| Compound | Space group | Theory | Result |
|---|---|---|---|
| FeCo<sub>3</sub>Pd<sub>2</sub> | P3m1 | PET-OMat-S (machine-learned potential) | unit cell volume 76.12 Å³; number of formula units Z 1 |
| Cs2WO2S2 | C2/c | DFT (r2SCAN) | unit cell volume (28 atoms) 820.6 Å³ |
| Pd<sub>8</sub>Ag | I4/mmm | DFT (r2SCAN) | unit cell volume (18 atoms) 273.2 Å³ |
| Mg2NCl | R-3m | DFT (r2SCAN) | conventional cell volume (hexagonal axes, 12 atoms) 167.3 Å³; volume per atom 13.94 Å³ |
| KCuTe<sub>3</sub> | P2<sub>1</sub>/m | r²SCAN+rVV10 | conventional cell volume (Z = 2) 333.7 Å³ |
| BaSiTe<sub>3</sub> | P-1 | hybrid DFT (HSE06) | volume of the unit cell 379.1 Å³; number of atoms in the cell 10; volume per atom 37.91 Å³ |
| BeZn<sub>4</sub>S<sub>4</sub>Te | R3m | PET-MAD-S 1.6 (machine-learned potential) | cell volume V (hexagonal axes, Z = 3) 605.5 Å³ |
| Rb<sub>2</sub>UGeTe<sub>4</sub> | P2/m | r²SCAN+rVV10 | unit-cell volume 291.7 Å³; number of formula units Z 1; volume per atom 36.46 Å³ |
| BaPdO<sub>3</sub> | P6<sub>3</sub>mc | DFT (r2SCAN) | conventional cell volume (Z = 2) 151.1 Å³ |
| HfSn3S8 | R-3m | DFT (r2SCAN) | unit cell volume (hexagonal axes) 851.7 Å³; number of formula units Z 3 |
| GdPt<sub>2</sub> | Fd-3m | DFT (r2SCAN) | conventional cell volume 456.0 Å³; number of formula units Z 8; volume per atom 19.00 Å³ |
| Ag<sub>2</sub>Ga<sub>2</sub>S<sub>3</sub>Se | C2 | PET-OMAD-S (machine-learned potential) | cell volume 347.6 Å³; number of formula units Z 2 |